Calculated properties

compound  space group  case  theory  remark  result
ordered Mg0.2Cd0.8Se  I-4, tetragonal  Se-on-Cd antisite defect (SeCd)  DFT-HSE06  -  (2-/-) level relative to the valence band maximum 1.86 eV; (2-/-) level's depth below the conduction band minimum 0.08 eV
SnSrTeO6  P312, trigonal  F substitutional on O (FO)  r2SCAN with HSE06 band edges  -  (0/+) level relative to the valence band maximum 3.48 eV; (0/+) level's depth below the conduction band minimum 1.11 eV; (-/0) level relative to the valence band maximum 3.59 eV; (-/0) level's depth below the conduction band minimum 1.00 eV
IrSbTe  P213, cubic  N substitutional on Te (NTe)  r2SCAN with HSE06 band edges  further charges may be stable  (+/3+) level relative to the valence band maximum 0.19 eV; (+/3+) level's depth below the conduction band minimum 1.07 eV; (0/+) level relative to the valence band maximum 0.24 eV; (0/+) level's depth below the conduction band minimum 1.02 eV; (-/0) level relative to the valence band maximum 0.59 eV; (-/0) level's depth below the conduction band minimum 0.67 eV
ordered Hf0.5Zr0.5O2  Pc, monoclinic  Mg–Y defect pair (MgHf–YZr), long-range-ordered alloy  DFT-HSE06  -  (3-/-) level relative to the valence band maximum 1.34 eV; (3-/-) level's depth below the conduction band minimum 4.24 eV